Simulation summary

formula & space group & system & expt. & functional & remark & result \\
\hline
intermetallic Sc$_4$FeGa & - & slab model of the (010) surface, slab thickness of about 12 Å, indexed in the ordered cell, Sc atoms nearest the surface replaced with Ti & - & GGA-PBEsol & - & DOS near E$_F$ (about ±0.2 eV) 1.075 states/eV per atom \\
intermetallic Fe$_8$Co$_7$Ni & P4/mmm, #123 & - & - & r2SCAN meta-GGA & - & largest local moment 3.10 μB; magnetic polarization J 2.39 T; absolute value of the spin polarization at E$_F$ 52 %; ferromagnetic stabilization energy relative to the lowest competing magnetic order 9 meV per magnetic atom \\
Sr$_3$Hg$_2$P$_4$ (strontium mercury phosphide) & C2/m, #12 & - & - & r2SCAN+rVV10 & - & electronic density of states N(E$_F$) with SO coupling 0.05 per eV per atom \\
intermetallic Mg$_2$PdAu$_6$ & C2/m, #12 & - & - & r2SCAN meta-GGA & - & plasma frequency ω$_p$ 6.18 eV; √⟨v_F²⟩ 9.24 ×10⁵ m/s; λ × ρ$_0$ 13.0 ×10⁻¹⁶ Ω m²; minimum plasma frequency 5.87 eV; Drude plasma energy (maximum over directions) 6.67 eV; best-axis ρλ 11.8 ×10⁻¹⁶ Ω m² \\
CaIrSb (calcium iridium antimonide) & Pnma, #62 & - & - & r2SCAN meta-GGA & - & average QTAIM atomic volume of Ca 13.3 Å3; average QTAIM atomic volume of Ir 27.5 Å3; average QTAIM atomic volume of Sb 24.0 Å3 \\
WSeTe & C2/m, #12 & (100) plane strained biaxially by -3%, remaining dimensions unchanged & - & rVV10 & - & lowest zone-center optical phonon frequency (negative if imaginary) 96.56 cm^-1 \\
MnF3 & P321 & - & - & r2SCAN+U & - & average QTAIM atomic volume of Mn 7.6 Å3; average QTAIM atomic volume of F 13.1 Å3 \\
Ca$_2$Ta$_2$O$_7$ (calcium tantalum oxide) & Fd-3m, #227 & uniaxial strain ε = -3% along [111] & unstrained Ca2Ta2O7 (monoclinic weberite polytype): static permittivity = 22.6 (ceramic, microwave frequency, corrected for porosity) & r2SCAN meta-GGA & - & static dielectric constant ε$_0$ 81.6 \\
PbB$_2$O$_4$ & Cccm, #66 & - & - & r2SCAN-L & - & hole conductivity effective mass (directional harmonic mean) 1.657 m0; median of the energy distribution of optical transitions 8.199 eV \\
Mg$_2$HgF$_6$ (magnesium mercury fluoride) & P-31m, #162 & - & - & r2SCAN meta-GGA & - & average QTAIM atomic volume of Mg 4.4 Å3; average QTAIM atomic volume of Hg 18.2 Å3; average QTAIM atomic volume of F 14.5 Å3 \\
Na$_3$GaH$_6$ (sodium gallium hydride) & Fm-3m, #225 & - & - & r2SCAN meta-GGA & - & conduction-band effective mass 0.35 m0 \\
PbBi$_2$Po$_4$ & R-3m, #166 & - & - & r2SCAN+rVV10 shifted to the HSE06 gap & - & refractive index in the long-wavelength limit 6.70; electronic part of the relative permittivity (ε$_{el}$) 44.9; optical constant n at 589 nm 3.20; long-wavelength refractive-index anisotropy 0.123; double refraction for 589 nm light 0.917; lowest photon energy with direct absorption coefficient α$_{dir}$ ≥ 1 μm⁻¹ 0.64 eV \\
Hf$_2$PdP$_2$ (hafnium palladium phosphide) & P6$_3$/mmc, #194 & (11-20) surface, thickness t = 7.8 Å & - & r2SCAN+SOC & doubtful: it includes the strain energy of another functional's geometry & specific surface energy 1.40 J/m² \\
EuPdGe (europium palladium germanide) & P2$_1$/c, #14 & - & - & r2SCAN meta-GGA & - & heat of formation -0.84 eV per atom \\
RbAsSe$_2$ & C2/c, #15 & - & - & r2SCAN+rVV10 & - & E$_{hull}$ 0.0 meV per atom; cohesive energy 3.04 eV per atom; mass density 4.01 g/cc \\
C$_{18}$H$_{18}$N$_8$NiO$_2$ & P-1, #2 & - & - & r2SCAN+rVV10 & - & net magnetic moment μ 0.04 μ_B/atom \\
intermetallic MoFe$_5$Pt$_6$ & Immm, #71 & - & - & r2SCAN meta-GGA & - & electronic density of states N(E$_F$) with SO coupling 0.55 per eV per atom \\
Ca2Ni2Sn3 & C2/m & - & - & r2SCAN meta-GGA & - & Im ε$_{inter}$ at ħω = 3 eV 13; Im ε$_{inter}$ at ħω = 5 eV 7.8 \\
HfFeAl & Cmcm & - & - & r2SCAN meta-GGA & - & heat of formation -0.38 eV per atom \\
Y$_6$LuGaO (yttrium lutetium gallium oxide) & F-43m, #216 & - & - & r2SCAN meta-GGA & - & V/N 26.2 Å³/atom \\
Ca13Y6F43 & R3 & - & - & r2SCAN meta-GGA & - & V/N 12.7 Å³/atom \\
Hg$_3$BeS$_4$ (mercury beryllium sulfide) & I-42m, #121 & - & - & HSE06 + SOC & - & σ$_{aa}$/τ at zero doping and T = 900 K 0.0014 ×10¹⁸ per Ω m s; ratio of c-axis electrical conductivity to relaxation time at 900 K without doping 0.0013 ×10¹⁸ per Ω m s \\
CuO (copper oxide) & P4$_2$/mmc, #131 & - & - & r2SCAN meta-GGA & - & valence-band separation E$_{v1}$ − E$_{v2}$ within the VBM spin channel 0.30 eV \\
Fe13Al & P4/mmm & - & - & r2SCAN meta-GGA & - & net magnetic moment μ 2.41 μ_B/atom \\
Ca$_2$Pt$_4$CuSi$_3$ (calcium platinum copper silicide) & P-4m2, #115 & - & - & r2SCAN meta-GGA & - & width of the hyperbolic region 0.00 eV; average interband ε₂ between 800 and 2500 nm 34 \\
Y$_3$Sc$_2$Ga$_2$N$_7$ (yttrium scandium gallium nitride) & I4/mmm, #139 & - & - & SevenNet-l3i5 (machine-learned potential) & - & heat of formation -1.20 eV per atom \\
GaNaTe2 & I4/mcm & - & - & r2SCAN+rVV10 & - & G 11 GPa; tensile modulus 28 GPa \\
intermetallic YMnRh$_2$ & Fm-3m, #225 & - & - & r2SCAN meta-GGA & - & σ$_{abs}$/V for a small spherical nanoparticle in water at λ = 400–700 nm 17 μm²/μm³; σ$_{abs}$/V for a small spherical nanoparticle in water at λ = 700–1350 nm 4.8 μm²/μm³ \\
BaSnTe$_2$ (barium tin telluride) & P2$_1$/c, #14 & for T = 300 K & - & r2SCAN+rVV10 & - & upper cut-off frequency enclosing 50% of the integrated spectral thermal conductivity κ(ω) for 100 nm grains 47 cm^-1; upper cut-off frequency enclosing 90% of the integrated spectral thermal conductivity κ(ω) for 100 nm grains 100 cm^-1 \\
ordered Cd$_{0.25}$Zn$_{0.75}$Se & P-4m2, #115 & free carriers (electrons) & - & HSE06 + SOC & - & S (600 K, doping 1e+18 cm⁻³) -326 uV/K; S (600 K, doping 1e+19 cm⁻³) -148 uV/K; S (600 K, doping 1e+20 cm⁻³) -44 uV/K \\
NdAgP$_4$O$_{12}$ & P2$_1$/c, #14 & - & - & HSE06 hybrid DFT & 4f levels left out & computed direct gap E$_g$^dir 5.73 eV \\
I-42d silver indium sulfide (110)/F-43m beryllium telluride (110) heterointerface & - & - & - & r2SCAN+rVV10 with dielectric-dependent hybrid r2SCAN band edges & not checked against measurements & valence-band offset (film minus the substrate) -0.89 eV; conduction-band offset (film minus the substrate) -1.86 eV \\